DFT results

SrAg6Al2 (space group P4/mmm, no. 123) by r²SCAN → quadrupole coupling size (Al) 0.978 MHz, highest NQR line (Al) 0.293 MHz
KLaGa2I6 (space group R3, no. 146) by r²SCAN+rVV10 → quadrupole coupling size (La) 0.998 MHz, highest NQR line (La) 0.214 MHz
BaAu2In2 (space group C2/m) by r²SCAN → quadrupole coupling size (In) 61.8 MHz, highest NQR line (In) 10.2 MHz
CsVOCl4 (space group C2, no. 5) by r²SCAN+rVV10 → quadrupole coupling size (V) 2.67 MHz, highest NQR line (V) 0.544 MHz, field gradient Vzz (O) -1.42 ×10²¹ V/m², field gradient's asymmetry (O) 0.64, quadrupole coupling size (O) 0.876 MHz, highest NQR line (O) 0.246 MHz
Ti2V2Mo (space group C2/m, no. 12) by r²SCAN → quadrupole coupling size (V) 1.96 MHz, highest NQR line (V) 0.421 MHz, field gradient Vzz (Mo) 3.48 ×10²¹ V/m², field gradient's asymmetry (Mo) 0.59, quadrupole coupling size (Mo) 1.85 MHz, highest NQR line (Mo) 0.524 MHz
LaPt5Ga2 (space group Immm) by r²SCAN → quadrupole coupling size (Ga) 26.8 MHz, highest NQR line (Ga) 14.4 MHz
Co3InB (space group Pm-3m, no. 221) by r²SCAN → quadrupole coupling size (In) 23.7 MHz, highest NQR line (In) 3.94 MHz, field gradient Vzz (B) -0.09 ×10²¹ V/m², field gradient's asymmetry (B) 0.00, quadrupole coupling size (B) 0.087 MHz, highest NQR line (B) 0.043 MHz
Y4SiCSb (space group Cmcm, no. 63) by r²SCAN → quadrupole coupling size (Sb) 131 MHz, highest NQR line (Sb) 39.3 MHz
SrLaSe2 (space group P4/mmm, no. 123) by r²SCAN+rVV10 → quadrupole coupling size (La) 5.73 MHz, highest NQR line (La) 1.23 MHz
NiMnTe6 (space group R-3, no. 148) by r²SCAN → quadrupole coupling size (Mn) 13.5 MHz, highest NQR line (Mn) 4.05 MHz, field gradient Vzz (Te) 25.7 ×10²¹ V/m², field gradient's asymmetry (Te) 0.84
SrZn2AlGe (space group I4mm) by r²SCAN → quadrupole coupling size (Zn) 10.7 MHz, highest NQR line (Zn) 3.22 MHz, field gradient Vzz (Al) -0.24 ×10²¹ V/m², field gradient's asymmetry (Al) 0.00, quadrupole coupling size (Al) 0.857 MHz, highest NQR line (Al) 0.257 MHz
Ag2AlSbTe4 (space group I-4) by r²SCAN+rVV10 → quadrupole coupling size (Sb) 19.9 MHz, highest NQR line (Sb) 5.96 MHz, field gradient Vzz (Te) -20.3 ×10²¹ V/m², field gradient's asymmetry (Te) 0.88
CsNaAl2Cl8 (space group R-3, no. 148) by r²SCAN+rVV10 → quadrupole coupling size (Na) 0.141 MHz, highest NQR line (Na) 0.070 MHz, field gradient Vzz (Al) 0.00 ×10²¹ V/m²
SrMgAg (space group P-62m, no. 189) by r²SCAN → quadrupole coupling size (Mg) 2.54 MHz, highest NQR line (Mg) 0.691 MHz
MgIn2(BO3)2 (space group P-1, no. 2) by r²SCAN → quadrupole coupling size (In) 410 MHz, highest NQR line (In) 66.6 MHz, field gradient Vzz (B) 2.65 ×10²¹ V/m², field gradient's asymmetry (B) 0.30, quadrupole coupling size (B) 2.60 MHz, highest NQR line (B) 1.32 MHz
KCuTiSe2S (space group P21/m, no. 11) by r²SCAN → quadrupole coupling size (Cu) 7.20 MHz, highest NQR line (Cu) 3.64 MHz, field gradient Vzz (Ti) -2.55 ×10²¹ V/m², field gradient's asymmetry (Ti) 0.40, quadrupole coupling size (Ti) 15.2 MHz, highest NQR line (Ti) 3.21 MHz
zinc chromate (ZnCrO4) (space group Cmcm, no. 63) by r²SCAN → quadrupole coupling size (Cr) 4.23 MHz, highest NQR line (Cr) 2.44 MHz
NaInUCl6 (space group P-31c, no. 163) by r²SCAN+U → quadrupole coupling size (In) 3.69 MHz, highest NQR line (In) 0.615 MHz, field gradient Vzz (Cl) 4.08 ×10²¹ V/m², field gradient's asymmetry (Cl) 0.67, quadrupole coupling size (Cl) 8.06 MHz, highest NQR line (Cl) 4.32 MHz
La2MgNi2 (space group P4/mbm, no. 127) by r²SCAN → quadrupole coupling size (Mg) 3.05 MHz, highest NQR line (Mg) 0.916 MHz, field gradient Vzz (Ni) 3.98 ×10²¹ V/m², field gradient's asymmetry (Ni) 0.11, quadrupole coupling size (Ni) 15.6 MHz, highest NQR line (Ni) 7.81 MHz
CdI2-type titanium dichloride by r²SCAN+U+rVV10 → quadrupole coupling size (Cl) 1.77 MHz, highest NQR line (Cl) 0.941 MHz
RbK2H3 (space group Immm, no. 71) by r²SCAN → quadrupole coupling size (K) 0.563 MHz, highest NQR line (K) 0.321 MHz
La2Pt9Al (space group Cmmm, no. 65) by r²SCAN → quadrupole coupling size (Al) 12.2 MHz, highest NQR line (Al) 3.56 MHz
Ba2Pt6BAs (space group R-3m) by r²SCAN → quadrupole coupling size (B) 0.581 MHz, highest NQR line (B) 0.290 MHz, field gradient Vzz (As) -3.13 ×10²¹ V/m², field gradient's asymmetry (As) 0.00, quadrupole coupling size (As) 23.5 MHz, highest NQR line (As) 11.8 MHz
CsGaH3 (space group P-1, no. 2) by r²SCAN → quadrupole coupling size (Ga) 19.7 MHz, highest NQR line (Ga) 10.3 MHz
tetragonal praseodymium orthovanadate (space group I41/amd, no. 141) by r²SCAN → quadrupole coupling size (O) 1.22 MHz, highest NQR line (O) 0.349 MHz